r2SCAN predicts that AgBi2SbO6 in R3 has a Froehlich coupling parameter of the electron polaron of 3.16, an electron polaron binding energy Ep of 168 meV, an electron polaron effective mass of 3.1 mₑ, an αh of 5.25, a h⁺ polaron binding energy of 288 meV and a mean longitudinal optical phonon energy of 51 meV.

r2SCAN+rVV10 gives a (100) slab of Ba5As4 in Cmce (outermost layer As, subsurface 2 Ba) a mean in-plane tensile surface stress of 0.2 N/m.

r2SCAN gives CuMgV2O7 in Cc a calculated bandgap of 1.47 eV.

SG4 predicts that TaNb3C2 in Pmn21 has a near-Fermi-level density of states (DOS, window half-width ≈ 0.4 eV) of 0.385 states/eV per atom.

HSE06 predicts that Y6InBiO2 in Fm-3m has a near-Fermi-level density of states (DOS, window half-width ≈ 0.4 eV) of 0.735 states/eV per atom.

r2SCAN gives Ti4GePN2 in P-6m2 a n(P 3p) per atom summed over filled states of 3.7, a phosphorus 3p band centre (filled states only, Fermi level at zero) of -3.88 eV, a n(N 2p) per atom summed over filled states of 4.1 and a nitrogen 2p band centre (filled states only, Fermi level at zero) of -5.62 eV.

PBEsol gives NaPS2 in C2/c a total (electronic + ionic) dielectric constant of 65.3.

HSE06 predicts that Ag substituting for Ti (Ag_Ti) in rutile (TiO2) has an emission FWHM at 300 K for hole capture in charge state -3 of 0.60 eV.